DFT results

Task: estimate the r²SCAN with spin–orbit coupling result for holes in calcium hafnium zirconium nitride (Ca2HfZrN4) [P2/m] (remark: The undoped crystal's own electrons and holes change the coefficient by 10 μV/K or more up to 10¹⁸ per cm³ at 900 K, and the second set's often at heavier doping and lower temperature too. Those values hang on the gap, and on giving electrons and holes the same relaxation time. r2SCAN usually makes a gap too narrow. HSE06 gives these bands a gap of 1.37 eV).
Answer: (S²σ/τ)_max at T = 300 K 6.1 ×10¹⁰ W/(m K² s), (S²σ/τ)_max at T = 600 K 20 ×10¹⁰ W/(m K² s) and (S²σ/τ)_max at T = 900 K 45 ×10¹⁰ W/(m K² s)

Q: What does r²SCAN+rVV10 give for P-62m Pt2Ge(11-21) on P63/mmc V2AlC(0001)?
A: The ideal work of separation is 4.96 J/m², the shortest nearest-neighbour distance across the interface is 2.53 angstrom and the work function of the film minus that of the substrate is 0.35 eV.